Calculated properties

Q: What does PBE+D3(BJ) give for BiCu2S4Sb in P2_1/m, #11?
A: The unit cell volume is 332.0 Å³ and the number of atoms in the cell is 16.

Task: estimate the r2SCAN+rVV10 result for GaCl3 (gallium chloride) in P-31m, #162.
Answer: volume of the conventional unit cell (Z = 2) 183.8 Å³

Task: estimate the DFT (PBE) result for GaInSe2 in P4/mmm, #123.
Answer: conventional cell volume (4 atoms) 95.17 Å³

Q: What does DFT (PBEsol) give for GeRuZn2 in P6_3/mmc, #194?
A: The volume of the conventional unit cell (Z = 2) is 120.9 Å³.

Q: What does DFT (PBE) give for HfNi2Si2 in I4/mmm, #139?
A: The unit-cell volume (10 atoms) is 136.4 Å³.

Task: estimate the r2SCAN+rVV10 result for Ca2ZnO2Br2 in I4/mmm.
Answer: unit cell volume 257.5 Å³, number of atoms in the cell 14 and volume per atom 18.39 Å³

Q: What does DFT (PBEsol) give for Ti2Mo2CN in Imm2?
A: The cell volume is 146.8 Å³ and the number of formula units Z is 2.

Task: estimate the r2SCAN+D3(BJ) result for Al2GaZn2 in P-3m1, #164.
Answer: cell volume V (5 atoms) 85.31 Å³

Task: estimate the r2SCAN+D4 result for C5H7S2Cl in Pnma, #62.
Answer: unit-cell volume (60 atoms) 693.0 Å³ and volume per atom 11.55 Å³

Task: estimate the HSE06 hybrid DFT result for cubic double perovskite GaO6SbSr2.
Answer: conventional cell volume 486.8 Å³ and number of atoms in the cell 40

Task: estimate the LAK result for Ge3Si3Sn2 in P3m1, #156.
Answer: unit cell volume 204.9 Å³ and number of atoms in the cell 8

Task: estimate the r2SCAN meta-GGA result for Ag2SSeTl2 in Ima2, #46.
Answer: unit cell volume 1196 Å³ and number of formula units Z 8

Q: What does r2SCAN meta-GGA give for CoY in P6_3/mmc, #194?
A: The volume of the conventional unit cell (4 atoms) is 83.21 Å³ and the volume per atom is 20.80 Å³.

Task: estimate the r2SCAN meta-GGA result for CsClO4 (caesium perchlorate) in P4/nbm, #125.
Answer: cell volume V 234.7 Å³ and number of atoms in the cell 12

Q: What does HSE06 hybrid DFT give for Al2InNi4Y in C2/m, #12?
A: The cell volume V (Z = 2) is 247.6 Å³.

Task: estimate the r2SCAN+rVV10 result for Na2SrBiH in P4/mmm.
Answer: unit cell volume 122.0 Å³ and number of formula units Z 1

Q: What does vdW-DF3-opt2 give for Ga3AlAsP3 in Pmm2?
A: The unit cell volume is 169.0 Å³, the number of formula units Z is 1 and the volume per atom is 21.13 Å³.

Task: estimate the r2SCAN+rVV10 result for Pb2TbUS6 in R3.
Answer: unit-cell volume (hexagonal axes, Z = 3) 799.5 Å³

Task: estimate the DFT (PBEsol) result for AgBaSn in P2_13, #198.
Answer: unit-cell volume (Z = 4) 382.3 Å³

Q: What does PET-OMAD-S (machine-learned potential) give for CHf3N2 in Immm, #71?
A: The cell volume V (Z = 2) is 139.9 Å³.

Q: What does PET-OMat-S (machine-learned potential) give for AlGeY in Cmcm, #63?
A: The unit cell volume is 271.6 Å³, the number of formula units Z is 4 and the volume per atom is 22.64 Å³.

Q: What does r2SCAN meta-GGA give for Al5Cu2NiPt2 in Amm2, #38?
A: The cell volume V is 267.4 Å³, the number of formula units Z is 2 and the volume per atom is 13.37 Å³.

Task: estimate the rVV10 result for HO2Ta in R3m, #160.
Answer: volume of the unit cell (hexagonal axes) 120.1 Å³ and number of atoms in the cell 12

Task: estimate the SevenNet-0 (machine-learned potential) result for O6PbSr2Ti in P4/mmm, #123.
Answer: unit-cell volume (Z = 1) 139.6 Å³